crystal; space group; functional; remark; total magnetic moment [μB/formula unit]
Li6Zn5Mo11N22; P3m1; r²SCAN+rVV10; -; 0.00
Y4AlSe3; Pm-3m; r²SCAN; -; 0.00
Mg9Hg8Br18; P-31m; r²SCAN; -; 0.00
ramsdellite-type titanium(IV) oxide; -; r²SCAN; -; 0.00
BSb (boron antimonide); F-43m; r²SCAN; -; 0.00
Mg2IrSn; P63/mmc; r²SCAN; -; 0.00
TiAuCu2; P4/mmm; PBE; another spin order may be lower; 0.53
Na2Mn2OS2; I4/mmm; r²SCAN+rVV10; -; 0.00
Co4P6N12S; I-43m; r²SCAN; not the ground state; 12.00
Ba24Bi15O60(AsO4); R3m; r²SCAN; -; 0.00
ZrNb4; P4/nmm; r²SCAN+rVV10; -; 0.00
YIn7Ge7O24(CO4); P1; r²SCAN; -; 0.00
tetragonal ferrous telluride; -; rev-vdW-DF2; other calculations of this phase find no net moment; 1.96
CrFeBSb; Pmn21; r²SCAN; another spin order may be lower; 4.22
CeMgCu2; P63/mmc; r²SCAN; the magnetic order is undecided; 0.00
Cs2Nb3TcO12; R3m; BEEF-vdW; -; 0.00
FeIn2S4 (iron diindium tetrasulfide); I-4; HSE06; another spin order may be lower; 4.00
B20 cobalt monogermanide; P213; r²SCAN; the magnetic order is undecided; 0.00
TaRhCo4; F-43m; optB86b-vdW; -; 5.39
LiBH4 (lithium tetrahydridoborate); Ama2; r²SCAN+D4; -; 0.00
V2ReAl2Si4; C222; PBEsol; -; 0.00
rutile magnesium difluoride; P42/mnm; r²SCAN+U; -; 0.00
Ti6RuSn2; P-62m; r²SCAN; -; 0.00
VAgCd2; P4/mmm; TM; -; 0.00